Crystal	Space group	System	Method	Remark	Result
Ag3AsS4	Pmn21	-	r²SCAN	signs depend on the cell's orientation	Pockels tensor component r33 (electronic part) 4.20 pm/V; Pockels tensor component r23 (electronic part) -2.44 pm/V; Pockels tensor component r42 (electronic part) -2.38 pm/V; Pockels tensor component r13 (electronic part) -0.69 pm/V; Pockels tensor component r51 (electronic part) -0.66 pm/V
Ag2Na	Fd-3m	-	r²SCAN	-	V_zz(Na) 0.00 ×10²¹ V/m²; V_zz(Ag) -11.2 ×10²¹ V/m²; η of the EFG at Ag 0.00
NNd3S3	Pnma	(100) surface plane	r²SCAN	-	surface energy σ 0.5 J/m²
Ga4LuTi2	I4/mmm	uniaxial [001] strain of +3.6%	GGA-PBEsol	-	atomic volume 17 Å³/atom
RbPbCl3	Pnma	-	GGA-PBEsol	-	calculated density 4.07 g/cm3; formation energy ΔE_cp relative to the most competing phases 4 meV atom⁻¹
perovskite HgO3Ti	R-3c	-	r²SCAN	-	shortest Ti–O distance 1.98 Å; shortest Hg–O distance 2.24 Å
Mg2Ni2O6Rh	C2/m	-	r2SCAN+U	-	worst-axis resistivity scaling figure of merit ρ_0 × λ 60.5 ×10⁻¹⁶ Ω m²; current spin polarisation P 100 %
NaLa2OsO6	P21/c	(001) surface, ending in half a plane of La over O	r²SCAN	-	μ_loc (topmost Os atoms) 1.31 Bohr magnetons